When C18H30N4O8S2 [P-1] is calculated with r2SCAN+rVV10, the EFG tensor eigenvalue Vzz for S is -20.2 ×10²¹ V/m², the EFG asymmetry parameter η at the S site is 0.36, the magnitude of the S quadrupole coupling constant is 33.9 MHz and the highest ν_NQR(S) is 17.3 MHz. When CdTlRbSe2 [C2/m] is calculated with r2SCAN+rVV10, the EFG tensor eigenvalue Vzz for Cd is -3.70 ×10²¹ V/m² and the EFG asymmetry parameter η at the Cd site is 0.86. When RhLaP [P2_13] is calculated with r2SCAN, the EFG tensor eigenvalue Vzz for P is -0.53 ×10²¹ V/m² and the EFG asymmetry parameter η at the P site is 0.00. When NiAsSe [P2_13] is calculated with r2SCAN, the EFG tensor eigenvalue Vzz for Ni is -1.67 ×10²¹ V/m², the EFG asymmetry parameter η at the Ni site is 0.00, the magnitude of the Ni quadrupole coupling constant is 6.55 MHz, the highest ν_NQR(Ni) is 3.27 MHz, the EFG tensor eigenvalue Vzz for As is 18.9 ×10²¹ V/m² and the EFG asymmetry parameter η at the As site is 0.00. We ran r2SCAN+U on VHfO4 [C2/m] and found that its EFG tensor eigenvalue Vzz for Hf is -11.1 ×10²¹ V/m², its EFG asymmetry parameter η at the Hf site is 0.38, its magnitude of the Hf quadrupole coupling constant is 907 MHz, its highest ν_NQR(Hf) is 192 MHz, its EFG tensor eigenvalue Vzz for V is 6.03 ×10²¹ V/m² and its EFG asymmetry parameter η at the V site is 0.50. When LaRh2GeN [Cmcm] is calculated with r2SCAN, the EFG tensor eigenvalue Vzz for Ge is -4.42 ×10²¹ V/m², the EFG asymmetry parameter η at the Ge site is 0.46, the magnitude of the Ge quadrupole coupling constant is 20.9 MHz, the highest ν_NQR(Ge) is 3.43 MHz, the EFG tensor eigenvalue Vzz for N is 3.46 ×10²¹ V/m² and the EFG asymmetry parameter η at the N site is 0.20. We ran r2SCAN on K5Mo4O14F [C2/c] and found that its EFG tensor eigenvalue Vzz for F is -6.69 ×10²¹ V/m² and its EFG asymmetry parameter η at the F site is 0.35. We ran r2SCAN+rVV10 on Nd2LaNa3S6 [C2/m] and found that its EFG tensor eigenvalue Vzz for La is 4.32 ×10²¹ V/m², its EFG asymmetry parameter η at the La site is 0.06, its magnitude of the La quadrupole coupling constant is 21.5 MHz and its highest ν_NQR(La) is 4.60 MHz.